First-principles data

crystal  symmetry  case  theory  T_c (isotropic Migdal–Eliashberg) [K]
thulium tantalum boride TmTa5B12  Pmmm, No. 47  -  isotropic Eliashberg theory in r2SCAN  6.6
Zr2SiN  P63/mmc, No. 194  -  isotropic Eliashberg theory in PBEsol  3.1
Ca3LaIn4 intermetallic  R-3m, No. 166  -  isotropic Eliashberg theory in r2SCAN  0.7
Ti3Cu2  P4/nmm  spin-orbit: if heavy  isotropic Eliashberg theory in r2SCAN  0.0